Computed values

SnSiO4 (P-421m) was studied in MACE-MPA-0+D3(BJ) (machine-learned potential), where its unit-cell volume equals 120.0 Å³ and its number of atoms in the cell equals 12.
Within r2SCAN+rVV10, sphalerite-type cuprous fluoride is found to have a unit cell volume (8 atoms) of 107.4 Å³ and a volume per atom of 13.43 Å³.
rock-salt GeSe (Fm-3m) was studied in r²SCAN, where its cell volume V equals 177.4 Å³ and its number of formula units Z equals 4.
Within AM05, SiGe9 (I-4m2) is found to have a unit cell volume of 450.1 Å³ and a number of formula units Z of 2.